Calculated properties

[r2SCAN+rVV10 with HSE06 band edges] Pt (111) deposited on MgTiO₃ (0001): electron barrier = 3.20 eV
[r2SCAN+rVV10 with HSE06 band edges] Im-3m Ta(110) on Pca21 Bi2MoO6(100) (remark: this method failed a lab check: a barrier's change between two metals on one substrate): electron barrier = 0.200 eV, hole barrier = 2.85 eV
[r2SCAN with hybrid band edges] film of a-Ca₀.₇La₀.₃O₁.₁₅ on GaN (remark: a learned potential made the glass; this method failed a lab check: barrier for electrons): electron barrier = 1.072 eV
[r2SCAN+rVV10 with HSE06 band edges] CrSBr (001) contacted by Ag (100) (remark: this method failed a lab check: a barrier's change between two metals on one substrate): electron barrier = 0.36 eV, hole barrier = 1.37 eV
[r2SCAN+rVV10 with HSE06 band edges] Ta (100)/1L WS₂ junction (remark: the sheet didn't stay whole; this method failed a lab check: a barrier's change between two contacts, against spectra): electron barrier = 0.696 eV, hole barrier = 1.371 eV
[r2SCAN+rVV10 with HSE06 band edges] Sb₂S₃ (100) contacted by CoAl (110) (remark: this method failed a lab check: a barrier's change between two metals on one substrate): electron barrier = 0.76 eV, hole barrier = 1.03 eV
[r2SCAN with HSE06 band edges] CoSi–Si (111) interface, with Ge segregation (remark: this method failed its lab check): electron barrier = 0.51 eV, hole barrier = 0.61 eV
[r2SCAN+rVV10 with HSE06 band edges] Pt (111) deposited on brookite-type TiO₂ (110): electron barrier = 0.97 eV [experimental value: Pt on TiO2: Schottky barrier for electrons = 1.5 eV (single crystal, (110) face, in UHV, ideality factor 1, I-V)]
[r2SCAN+rVV10 with HSE06 band edges] Fm-3m TiN(100) on Fm-3m Tl2PtCl6(100) (remark: this method failed a lab check: a barrier's change between two metals on one substrate): electron barrier = 0.48 eV, hole barrier = 2.08 eV
[r2SCAN with HSE06 band edges] HfSi–Si (110) interface, with B segregation (remark: this method failed its lab check): electron barrier = 0.36 eV, hole barrier = 0.75 eV
[r2SCAN with HSE06 band edges] Au–InGaP₂ (001) interface (remark: this method failed a lab check: a barrier's change between two contacts on one III–V crystal; this method failed a lab check: a barrier's change between two nitrides or other such compounds on Si or Ge): electron barrier = 1.03 eV, hole barrier = 0.701 eV
[r2SCAN with hybrid band edges] amorphous Al0.8La0.2O1.5 on Ge (remark: a learned potential made the glass; this method failed its lab check): electron barrier = 2.862 eV, hole barrier = 3.245 eV
[r2SCAN with HSE06 band edges] Eu–InAlAs₂ (001) interface (remark: this method failed a lab check: a barrier's change between two contacts on one III–V crystal; this method failed a lab check: a barrier's change between two nitrides or other such compounds on Si or Ge): electron barrier = 0.0566 eV, hole barrier = 1.30 eV
[r2SCAN with HSE06 band edges] Ta–InGaP₂ (110) interface (remark: this method failed a lab check: a barrier's change between two contacts on one III–V crystal; this method failed a lab check: a barrier's change between two nitrides or other such compounds on Si or Ge): electron barrier = 1.01 eV, hole barrier = 0.72 eV
[r2SCAN with HSE06 band edges] TaB–GaN (0001) interface (remark: this method failed its lab check): electron barrier = 1.20 eV, hole barrier = 1.95 eV
[r2SCAN+rVV10 with HSE06 band edges] LiNbO₃ (11-20) contacted by Zr₂Ni (101) (remark: this method failed a lab check: a barrier's change between two metals on one substrate): electron barrier = 0.64 eV, hole barrier = 4.40 eV
[r2SCAN+rVV10 with HSE06 band edges] Ba₄As₂O (001) contacted by ScB₁₂ (100) (remark: this method failed a lab check: a barrier's change between two metals on one substrate): electron barrier = 0.62 eV, hole barrier = 0.52 eV
[r2SCAN with HSE06 band edges] TaPd₂–6H-SiC (0001) interface (remark: this method failed its lab check): electron barrier = 1.10 eV, hole barrier = 1.81 eV
[r2SCAN with HSE06 band edges] ScH2 on AlGaAs2(001) (remark: this method failed its lab check): electron barrier = 0.78 eV, hole barrier = 0.96 eV
[r2SCAN with HSE06 band edges] PtSn–GaSb (001) interface (remark: this method failed its lab check): electron barrier = 0.40 eV, hole barrier = 0.14 eV
[r2SCAN with HSE06 band edges] Rh₂Sb–Si (110) interface (remark: this method failed its lab check): electron barrier = 0.64 eV, hole barrier = 0.48 eV
[r2SCAN with HSE06 band edges] HfOs–H-terminated diamond (110) interface (remark: this method failed its lab check): electron barrier = 4.83 eV, hole barrier = 0.46 eV
[r2SCAN+rVV10 with HSE06 band edges] W (110) deposited on CuAlO₂ (01−12): electron barrier = 1.93 eV
[r2SCAN with HSE06 band edges] HfB₂–GaN (10-10) interface (remark: this method failed its lab check): electron barrier = 0.58 eV, hole barrier = 2.58 eV